Calculations on LaMnRuP2 [I-4m2] with vdW-DF-C09 yield a theoretical bandgap energy of 0.00 eV.
With r²SCAN+rVV10 with dielectric-dependent hybrid r²SCAN band edges, we obtain for F-43m ZnSe(110) on I-42d AgInS2(110) (remark: not checked against measurements) a valence band offset ΔEv (positive if lower in the substrate) of 0.00 eV and a conduction band offset ΔEc (positive if lower in the substrate) of 1.00 eV.
Calculations on BeCdGeTe4 [I-4] with GGA-PBEsol yield a bulk modulus of 35 GPa.
With r²SCAN+U, we obtain for K2InUBr6 [C2/m] a conduction-band effective mass of 1.10 m0.
Calculations on Ba2Pd4AuGa3 [P-4m2] with r²SCAN yield a color coordinate L* of 79, an a* (CIELAB colour) of 3, a b* coordinate in CIELAB colour space of 8 and a C*ab of 8.
With r²SCAN with HSE06 band edges, we obtain for the PdGa5–Si(110) interface (remark: this method failed its lab check) an n-type barrier height of 0.75 eV and a p-type barrier height of 0.37 eV.
With r²SCAN, we obtain for ZnAl [Cm] a bulk modulus of 89 GPa.
Calculations on Mg4Zn2S3Se3 [P3m1] with MACE-MPA-0 (machine-learned potential) yield a Voigt–Reuss–Hill shear modulus of 20.63 GPa, an aggregate Young's modulus Y (VRH) of 54.78 GPa, an elastic constant C11 of 82.23 GPa, an elastic constant C12 of 41.95 GPa, an elastic constant C13 of 34.69 GPa and an elastic constant C33 of 90.42 GPa.
With r²SCAN+rVV10, we obtain for SrCaMgSbP [Cmc21] a ΔEf of -1.14 eV per atom.
With Eliashberg theory (on r²SCAN's linear response, with PBEsol's spin-orbit correction), we obtain for GeSiTe3 [P-31m] a γ (r2SCAN, with SOC correction if any) of 12.30 mJ/(mol K²), an anisotropic Eliashberg Tc with the r2SCAN functional (incl. SOC correction, if any) of 2.2 K, a λ of 0.64, a superconducting transition temperature from isotropic Eliashberg theory of 2.0 K, a clean-limit λL (r2SCAN, SOC-corrected where applicable) of 109 nm and an intrinsic coherence length ξ0 (r²SCAN, SOC-corrected where applicable) of 131 nm.
With r²SCAN+rVV10 with HSE06 band edges, we obtain for a vertical ZrSSe/MoxW1−xTe2 (x = 0.75) heterostructure of monolayers (remark: unreliable, as it has next to no gap) a conduction band offset ΔEc (positive if lower in the bottom layer) of -1.11 eV.
Calculations on SrCu4Ag [F-43m] with r²SCAN yield a reflectance (λ = 450 nm) of 58 %, a reflectance (λ = 550 nm) of 58 %, a reflectance (λ = 633 nm) of 58 % and a reflectance (λ = 650 nm) of 61 %.
With r²SCAN, we obtain for NiCuAs2 [P-3m1] a real part of the dielectric function at 633 nm of -18 and an imaginary part of the dielectric function at 633 nm of 23.
Calculations on a defect pair of a Sn-on-Si substitution and a Ga-on-Si substitution (Sn_Si–Ga_Si) in α-quartz SiO2 with PBE0 (remark: some electrons of Ga_Si–Sn_Si(-2) may be the host's own) yield a (-1/-2) CTL above the VBM of 7.60 eV.
Calculations on Ge7F16 [Cc] with r²SCAN+rVV10 shifted to the HSE06 gap yield a n∞ of 1.69, an ε∞ of 2.84, a refractive index at a wavelength of 589 nm of 1.72, a long-wavelength Δn of 0.038, an optical birefringence at 589 nm of 0.044 and an Abbe number Vd of 35.
With GGA-PBEsol, we obtain for BaCu2VS4 [I222] a magnetic moment per atom of 0.12 Bohr magnetons per atom.
Calculations on cubic Sm2O3 with r²SCAN yield a root-mean-square displacement of Sm along one axis at 298 K of 0.065 Å and a root-mean-square displacement of O along one axis at 298 K of 0.078 Å.
Calculations on P6_3/mmc Ti(10-10)/P2_1/c ZrO2(11-1), coincidence cell 3 with r²SCAN+rVV10 yield a shortest interatomic distance across the interface of 1.92 Å and an interface dipole potential step ΔV of 0.00665 eV.
Calculations on Ni7GaBi2As2 [I4/mmm] with r²SCAN yield an average Bader volume per Ni atom of 12.5 Å3, an average Bader volume per Ga atom of 11.5 Å3, an average Bader volume per Bi atom of 24.3 Å3 and an average Bader volume per As atom of 20.6 Å3.
With r²SCAN, we obtain for La4Cu4O4Se3S [P4mm] an electron polaron coupling constant α of 1.53, a binding energy of the electron polaron of 58 meV, a polaronic electron mass of 0.83 m0, an αh of 1.89, a stabilisation energy of the hole polaron of 72 meV and an effective mass of the hole polaron of 1.3 m0.
With r²SCAN, we obtain for SiS2 [Pna2_1] a theoretical bandgap energy of 3.51 eV.
Calculations on Ga4GeS7 [Pc] with r²SCAN (remark: signs depend on the cell's orientation) yield a piezoelectric stress coefficient e11 of 0.04 C/m², a piezoelectric stress coefficient e12 of 0.04 C/m², a piezoelectric stress coefficient e13 of 0.04 C/m², a piezoelectric stress coefficient e15 of 0.09 C/m², a piezoelectric stress coefficient e24 of -0.02 C/m² and a piezoelectric stress coefficient e26 of 0.01 C/m².
Calculations on CuAg2Sn4 [C2/m] with PET-OMat-S (machine-learned potential) yield a softest optical mode frequency at q = 0 (negative if unstable) of 39.89 cm-1.
With r²SCAN, we obtain for Mn8Co10NiPd [I4/mmm] (-1.2% biaxial strain in the (001) plane) a density of states N(E) averaged over approximately EF ± 0.4 eV of 0.838 states/eV per atom, a near-EF spin polarization of 29.37 % and a largest local magnetic moment (spin contribution) of 2.985 Bohr magnetons.
With r²SCAN+rVV10 with HSE06 band edges, we obtain for a vertical HfNCl/ZrNI heterostructure of monolayers (remark: this method failed a lab check: barrier for holes) a valence band offset ΔEv (positive if lower in the top layer) of 2.12 eV.
With G0W0+BSE, we obtain for CdTiO3 [R3c] an exciton binding energy (lowest direct state) of 0.471 eV, an energy of the first bright exciton of 3.936 eV and a refractive index n at 589 nm with electron-hole interaction of 2.396.
Calculations on PbSnS2 [Amm2] (under biaxial strain of +1% in the (001) plane) with r²SCAN+rVV10 yield a theoretical bandgap energy of 0.94 eV. Measurements on unstrained PbSnS2 (Pnma) find an optical gap of 1.05 eV.
Calculations on La2Ga3Si [Pmm2] with r²SCAN yield a Ga 4p orbital occupancy per atom of 2.2, a barycentre of the filled part of the Ga 4p band referenced to the Fermi energy of -2.72 eV, a Si 3p orbital occupancy per atom of 2.8 and a barycentre of the filled part of the Si 3p band referenced to the Fermi energy of -3.02 eV.
Calculations on Ta2IrSi2 [C2/m] with r²SCAN yield a mean atomic volume of 15.1 A^3/atom.
Calculations on ordered Ba0.5Sr0.5F [R-3m] (at T = 300 K) with r²SCAN yield a 50% quantile of the κL-weighted phonon frequency distribution for a 100 nm grain size of 56 cm-1 and a 90% quantile of the κL-weighted phonon frequency distribution for a 100 nm grain size of 96 cm-1.
With HSE, we obtain for an In-on-Al substitution (In_Al) in amorphous Al2SiO5 (site-averaged) (remark: this method missed its lab check; a learned potential made the glass; HSE06 spreads holes too much in silica; only 1 of 6 sites gave a value) a vertical (Franck–Condon) 0 → +1 transition level above the VBM of -0.43 eV and an Ec − E_vert(0→+1) of 6.19 eV.
With r²SCAN, we obtain for Hf2VAuN [P4/mmm] a D(EF) of 0.31 per eV per atom.